crystal & space group & theory & result \\
\hline
lanthanum aluminum germanide (La3Al3Ge2) & Cmcm, #63 & DFT-r2SCAN & Ge-site V_zz 5.63 ×10²¹ V/m²; EFG asymmetry (Ge) 0.83; magnitude of C_Q(Ge) 26.7 MHz; frequency of the uppermost Ge NQR line 4.19 MHz \\
Sc3CF3 & R-3, #148 & r2SCAN+rVV10 & Sc-site V_zz 4.53 ×10²¹ V/m²; EFG asymmetry (Sc) 0.59; magnitude of C_Q(Sc) 24.1 MHz; frequency of the uppermost Sc NQR line 4.98 MHz; C-site V_zz -0.32 ×10²¹ V/m²; EFG asymmetry (C) 0.00 \\
La6CrGe2Se14 & P1, #1 & r2SCAN+rVV10 & Cr-site V_zz -5.55 ×10²¹ V/m²; EFG asymmetry (Cr) 0.08; magnitude of C_Q(Cr) 20.1 MHz; frequency of the uppermost Cr NQR line 10.1 MHz \\
Pu-Pd-Pt compound PuPdPt2 & P4/mmm, #123 & DFT-r2SCAN & Pd-site V_zz -9.10 ×10²¹ V/m²; magnitude of C_Q(Pd) 145 MHz; frequency of the uppermost Pd NQR line 43.6 MHz \\
Ca2Mn2Si2C & C2/m, #12 & DFT-r2SCAN & Ca-site V_zz -0.63 ×10²¹ V/m²; EFG asymmetry (Ca) 0.94; magnitude of C_Q(Ca) 0.617 MHz; frequency of the uppermost Ca NQR line 0.120 MHz; Mn-site V_zz 2.03 ×10²¹ V/m²; EFG asymmetry (Mn) 0.45 \\
Ag5HgSbO6 & P-31c, #163 & DFT-r2SCAN & Sb-site V_zz -0.69 ×10²¹ V/m²; EFG asymmetry (Sb) 0.00; magnitude of C_Q(Sb) 9.11 MHz; frequency of the uppermost Sb NQR line 2.73 MHz; O-site V_zz 6.95 ×10²¹ V/m²; EFG asymmetry (O) 0.20 \\
Pt-Be-Zn compound Pt5Be4Zn & P4/mmm, #123 & DFT-r2SCAN & Zn-site V_zz -3.00 ×10²¹ V/m²; EFG asymmetry (Zn) 0.00; magnitude of C_Q(Zn) 8.86 MHz; frequency of the uppermost Zn NQR line 2.66 MHz \\
sodium thallium tungsten fluoride (NaTlWF6) & P-31c, #163 & r2SCAN+U & W-site V_zz 39.1 ×10²¹ V/m²; EFG asymmetry (W) 0.00; F-site V_zz 8.00 ×10²¹ V/m²; EFG asymmetry (F) 0.41 \\
Tl3LaY2Te6 & C2/m & r2SCAN+rVV10 & La-site V_zz 1.33 ×10²¹ V/m²; EFG asymmetry (La) 0.67; magnitude of C_Q(La) 6.62 MHz; frequency of the uppermost La NQR line 1.35 MHz; Y-site V_zz -0.40 ×10²¹ V/m²; EFG asymmetry (Y) 0.77 \\
potassium lead beryllium fluoride (K2PbBe2F8) & R-3m, #166 & DFT-r2SCAN & Be-site V_zz -0.072 ×10²¹ V/m²; EFG asymmetry (Be) 0.00; magnitude of C_Q(Be) 0.091 MHz; frequency of the uppermost Be NQR line 0.046 MHz \\
potassium barium cerium oxide (K2BaCeO4) & P2/m, #10 & DFT-r2SCAN & Ba-site V_zz -24.1 ×10²¹ V/m²; EFG asymmetry (Ba) 0.91; magnitude of C_Q(Ba) 137 MHz; frequency of the uppermost Ba NQR line 77.6 MHz; Ce-site V_zz 22.2 ×10²¹ V/m²; EFG asymmetry (Ce) 0.50 \\
Zr-Pd-Al compound Zr2Pd4Al3 & C2/m, #12 & DFT-r2SCAN & Zr-site V_zz 5.14 ×10²¹ V/m²; EFG asymmetry (Zr) 0.48; magnitude of C_Q(Zr) 21.9 MHz; frequency of the uppermost Zr NQR line 6.30 MHz \\
Eu-Cd-Pb compound EuCdPb & P6_3mc, #186 & DFT-r2SCAN & Pb-site V_zz 3.95 ×10²¹ V/m²; EFG asymmetry (Pb) 0.00 \\
cesium calcium mercury chloride (CsCaHgCl5) & C2/c, #15 & r2SCAN+rVV10 & Cs-site V_zz 6.21 ×10²¹ V/m²; EFG asymmetry (Cs) 0.46; magnitude of C_Q(Cs) 0.515 MHz; frequency of the uppermost Cs NQR line 0.108 MHz; Ca-site V_zz -2.71 ×10²¹ V/m²; EFG asymmetry (Ca) 0.36 \\
Mn9Fe4Ga11 & Cmmm & DFT-r2SCAN & Fe-site V_zz -3.76 ×10²¹ V/m²; EFG asymmetry (Fe) 0.24 \\
TiIr2Pd & P4/mmm & DFT-r2SCAN & Ti-site V_zz -1.38 ×10²¹ V/m²; EFG asymmetry (Ti) 0.00; magnitude of C_Q(Ti) 8.23 MHz; frequency of the uppermost Ti NQR line 1.76 MHz; Pd-site V_zz -1.46 ×10²¹ V/m²; EFG asymmetry (Pd) 0.00 \\